formula & symmetry & method & result \\
\hline
trigonal HfPS$_2$ & P$\bar{3}$m1 & r2SCAN+rVV10 & unit-cell volume 176.3 Å³; number of atoms in the cell 8; volume per atom 22.04 Å³ \\
monoclinic K$_2$SbAs & P2$_1$/c & r2SCAN+rVV10 & unit-cell volume 538.6 Å³; number of atoms in the cell 16; volume per atom 33.66 Å³ \\
hexagonal potassium titanium chloride KTiCl$_3$ & P6$_3$/mmc & DFT-PBEsol & unit-cell volume 234.3 Å³; number of formula units Z 2 \\
tetragonal strontium vanadium platinum oxide Sr$_8$VPt$_3$O$_{16}$ & I$\bar{4}$ & PBE+U & unit-cell volume 801.4 Å³; number of atoms in the cell 56 \\
rhombohedral W-Mo compound W$_6$Mo & R$\bar{3}$ & EAM (force field) & unit-cell volume (hexagonal axes, Z = 3) 333.1 Å³ \\
trigonal GaVCSn & P3m1 & PET-OMat-S (machine-learned potential) & unit-cell volume 69.15 Å³; number of formula units Z 1 \\
trigonal AuSb$_2$GaSe$_5$ & P3m1 & PBE+D3(BJ) & unit-cell volume 209.3 Å³; number of formula units Z 1; volume per atom 23.25 Å³ \\
monoclinic In$_5$P$_2$As$_2$Sb & Cm & DFT-r2SCAN & unit-cell volume (20 atoms) 571.0 Å³; volume per atom 28.55 Å³ \\